r2SCAN shifted to the HSE06 gap with spin–orbit coupling run on Bi1 Cl8 Tl1 Zn2 (R-3) finished: n∞ = 2.00, ε_inf = 4.00, refractive index at 589 nm = 2.08, zero-frequency electronic birefringence Δn(0) = 0.011, double refraction for 589 nm light = 0.014, Abbe number Vd = 16
r2SCAN+rVV10 shifted to the HSE06 gap run on C18H20CuN2O4 (P-1) finished: n∞ = 1.81, ε_inf = 3.27, refractive index at 589 nm = 1.86, zero-frequency electronic birefringence Δn(0) = 0.504, double refraction for 589 nm light = 0.571, Abbe number Vd = 20
r2SCAN shifted to the HSE06 gap run on Li1 Rh4 Sb4 Ta3 (I-42m) finished: n∞ = 3.90, ε_inf = 15.2, refractive index at 589 nm = 4.81, zero-frequency electronic birefringence Δn(0) = 0.002, double refraction for 589 nm light = 0.048, direct absorption onset at α = 1 μm⁻¹ = 1.96 eV
r2SCAN+rVV10 shifted to the HSE06 gap run on C9H10N4O4 (P-1) finished: n∞ = 1.95, ε_inf = 3.79, refractive index at 589 nm = 2.16, zero-frequency electronic birefringence Δn(0) = 0.826, double refraction for 589 nm light = 1.181, direct absorption onset at α = 1 μm⁻¹ = 2.66 eV
r2SCAN+U+rVV10 shifted to the HSE06 gap run on Mn(NH2SO3)2·4H2O (P2_1/c) finished: n∞ = 1.57, ε_inf = 2.46, refractive index at 589 nm = 1.58, zero-frequency electronic birefringence Δn(0) = 0.043, double refraction for 589 nm light = 0.044, Abbe number Vd = 78
r2SCAN shifted to the HSE06 gap with spin–orbit coupling run on FrRb2I3 (P-3m1) finished: n∞ = 1.71, ε_inf = 2.93, refractive index at 589 nm = 1.75, zero-frequency electronic birefringence Δn(0) = 0.004, double refraction for 589 nm light = 0.005, Abbe number Vd = 26
r2SCAN+U shifted to the HSE06 gap run on Al1 Co1 Li2 O4 (C2/m) finished: n∞ = 1.95, ε_inf = 3.80, refractive index at 589 nm = 2.00, zero-frequency electronic birefringence Δn(0) = 0.134, double refraction for 589 nm light = 0.152, Abbe number Vd = 28
r2SCAN+U shifted to the HSE06 gap run on Co1 Li2 Mn1 O8 P2 (P2_1/m) finished: n∞ = 1.68, ε_inf = 2.82, refractive index at 589 nm = 1.70, zero-frequency electronic birefringence Δn(0) = 0.008, double refraction for 589 nm light = 0.007, Abbe number Vd = 64
r2SCAN shifted to the HSE06 gap run on O6 W1 Y2 (P2_12_12_1) finished: n∞ = 2.07, ε_inf = 4.27, refractive index at 589 nm = 2.11, zero-frequency electronic birefringence Δn(0) = 0.034, double refraction for 589 nm light = 0.038, Abbe number Vd = 31
r2SCAN+rVV10 shifted to the HSE06 gap run on C10H12N2OS2 (P-1) finished: n∞ = 1.96, ε_inf = 3.83, refractive index at 589 nm = 2.11, zero-frequency electronic birefringence Δn(0) = 0.759, double refraction for 589 nm light = 1.036, direct absorption onset at α = 1 μm⁻¹ = 3.26 eV
r2SCAN shifted to the HSE06 gap with spin–orbit coupling run on Ba2PoO (P4/nmm) finished: n∞ = 2.35, ε_inf = 5.50, refractive index at 589 nm = 2.60, zero-frequency electronic birefringence Δn(0) = 0.099, double refraction for 589 nm light = 0.225, direct absorption onset at α = 1 μm⁻¹ = 1.97 eV
r2SCAN shifted to the HSE06 gap run on H1 O8 Se2 Tl3 (Cm) finished: n∞ = 1.91, ε_inf = 3.65, refractive index at 589 nm = 1.95, zero-frequency electronic birefringence Δn(0) = 0.054, double refraction for 589 nm light = 0.058, Abbe number Vd = 29
r2SCAN+U shifted to the HSE06 gap run on MoSiP3O11 (R-3c) finished: n∞ = 1.68, ε_inf = 2.81, refractive index at 589 nm = 1.69, zero-frequency electronic birefringence Δn(0) = 0.003, double refraction for 589 nm light = 0.003, Abbe number Vd = 50
r2SCAN+U shifted to the HSE06 gap run on Fe1 Li4 Nb1 O12 Te2 (P1) finished: n∞ = 2.06, ε_inf = 4.26, refractive index at 589 nm = 2.13, zero-frequency electronic birefringence Δn(0) = 0.032, double refraction for 589 nm light = 0.039, Abbe number Vd = 21
r2SCAN shifted to the HSE06 gap run on BaSr2Hf2O7 (I4/mmm) finished: n∞ = 1.94, ε_inf = 3.76, refractive index at 589 nm = 1.97, zero-frequency electronic birefringence Δn(0) = 0.022, double refraction for 589 nm light = 0.023, Abbe number Vd = 42
r2SCAN+rVV10 shifted to the HSE06 gap run on LuBi3O4Cl4 (Amm2) finished: n∞ = 2.24, ε_inf = 5.04, refractive index at 589 nm = 2.32, zero-frequency electronic birefringence Δn(0) = 0.136, double refraction for 589 nm light = 0.150, Abbe number Vd = 25
r2SCAN+rVV10 shifted to the HSE06 gap run on C15H10MnO7 (C2/c) finished: n∞ = 1.85, ε_inf = 3.43, refractive index at 589 nm = 1.94, zero-frequency electronic birefringence Δn(0) = 0.561, double refraction for 589 nm light = 0.687, direct absorption onset at α = 1 μm⁻¹ = 2.62 eV
r2SCAN+rVV10 shifted to the HSE06 gap run on Br1 Ga1 O1 (Pca2_1) finished: n∞ = 1.81, ε_inf = 3.28, refractive index at 589 nm = 1.85, zero-frequency electronic birefringence Δn(0) = 0.181, double refraction for 589 nm light = 0.198, Abbe number Vd = 29
r2SCAN+U shifted to the HSE06 gap run on Mn1 O16 P4 V3 (Pm) finished: n∞ = 2.30, ε_inf = 5.28, refractive index at 589 nm = 1.74, zero-frequency electronic birefringence Δn(0) = 0.359, double refraction for 589 nm light = 0.614, direct absorption onset at α = 1 μm⁻¹ = 1.08 eV
r2SCAN+rVV10 shifted to the HSE06 gap run on C20H13N3OS (P-1) finished: n∞ = 2.12, ε_inf = 4.49, refractive index at 589 nm = 2.71, zero-frequency electronic birefringence Δn(0) = 1.038, double refraction for 589 nm light = 2.192, direct absorption onset at α = 1 μm⁻¹ = 2.31 eV
r2SCAN shifted to the HSE06 gap run on F6 K2 Nb1 (P4_2/mnm) finished: n∞ = 1.41, ε_inf = 2.00, refractive index at 589 nm = 1.42, zero-frequency electronic birefringence Δn(0) = 0.009, double refraction for 589 nm light = 0.011, direct absorption onset at α = 1 μm⁻¹ = 7.62 eV
r2SCAN shifted to the HSE06 gap run on F1 Nb3 O7 (Cm) finished: n∞ = 2.18, ε_inf = 4.74, refractive index at 589 nm = 2.24, zero-frequency electronic birefringence Δn(0) = 0.248, double refraction for 589 nm light = 0.279, Abbe number Vd = 26
r2SCAN shifted to the HSE06 gap with spin–orbit coupling run on F3 Sb1 (P4/nmm) finished: n∞ = 1.58, ε_inf = 2.50, refractive index at 589 nm = 1.62, zero-frequency electronic birefringence Δn(0) = 0.139, double refraction for 589 nm light = 0.164, Abbe number Vd = 21 [measured: F3 Sb1 (Ama2): refractive index 1.667 (at 589 nm, greatest principal value)]
r2SCAN shifted to the HSE06 gap run on Au3PoO6 (C2/m) finished: n∞ = 4.34, ε_inf = 18.8, zero-frequency electronic birefringence Δn(0) = 3.106, double refraction for 589 nm light = 2.377, direct absorption onset at α = 1 μm⁻¹ = 1.12 eV
r2SCAN+rVV10 shifted to the HSE06 gap run on Br4 Cl2 Pt1 Tl2 (C2/m) finished: n∞ = 2.31, ε_inf = 5.32, refractive index at 589 nm = 2.49, zero-frequency electronic birefringence Δn(0) = 0.104, double refraction for 589 nm light = 0.173, direct absorption onset at α = 1 μm⁻¹ = 2.52 eV
r2SCAN+U shifted to the HSE06 gap run on Cs2Co(SO4)2·6H2O (P21/c) finished: n∞ = 1.53, ε_inf = 2.34, refractive index at 589 nm = 1.54, zero-frequency electronic birefringence Δn(0) = 0.012, double refraction for 589 nm light = 0.012, Abbe number Vd = 77 [measured: refractive index 1.5132 (at 589 nm, greatest principal value, 298 K), size of the birefringence 0.0075 (monoclinic Tutton's salt, single crystal, at 589 nm)]
r2SCAN+rVV10 shifted to the HSE06 gap run on C12H13NO3 (P2_1) finished: n∞ = 1.72, ε_inf = 2.95, refractive index at 589 nm = 1.75, zero-frequency electronic birefringence Δn(0) = 0.236, double refraction for 589 nm light = 0.267, Abbe number Vd = 27
r2SCAN+U shifted to the HSE06 gap run on O3-LiCoO2 finished: n∞ = 2.21, ε_inf = 4.89, refractive index at 589 nm = 2.29, zero-frequency electronic birefringence Δn(0) = 0.201, double refraction for 589 nm light = 0.226, Abbe number Vd = 20
r2SCAN shifted to the HSE06 gap with spin–orbit coupling run on Po2 Rb1 Sc1 (R-3m) finished: n∞ = 2.97, ε_inf = 8.82, refractive index at 589 nm = 3.22, zero-frequency electronic birefringence Δn(0) = 0.429, double refraction for 589 nm light = 0.235, direct absorption onset at α = 1 μm⁻¹ = 1.12 eV
r2SCAN+U+rVV10 shifted to the HSE06 gap run on Cl17 P1 W6 (C2) finished: n∞ = 2.36, ε_inf = 5.58, refractive index at 589 nm = 2.65, zero-frequency electronic birefringence Δn(0) = 0.393, double refraction for 589 nm light = 0.630, direct absorption onset at α = 1 μm⁻¹ = 1.51 eV
r2SCAN shifted to the HSE06 gap run on cubic perovskite SrHfO3 finished: n∞ = 1.95, ε_inf = 3.79, refractive index at 589 nm = 1.98, Abbe number Vd = 43, direct absorption onset at α = 1 μm⁻¹ = 5.68 eV, theoretical optical absorption onset relative to Eg = 0.32 eV
r2SCAN shifted to the HSE06 gap run on Cu2 Ge1 S4 Sr1 (I-42m) finished: n∞ = 2.53, ε_inf = 6.38, refractive index at 589 nm = 2.73, zero-frequency electronic birefringence Δn(0) = 0.203, double refraction for 589 nm light = 0.271, direct absorption onset at α = 1 μm⁻¹ = 2.82 eV